Computed values

compound  symmetry  case  theory  remark  (1-/0) charge transition level above the VBM [eV]  (1-/0) charge transition level below the CBM [eV]
BiSnSbO6  #149  silicon-on-antimony substitution (Si_Sb)  r2SCAN with HSE06 band edges  further charges may be stable  0.60  2.85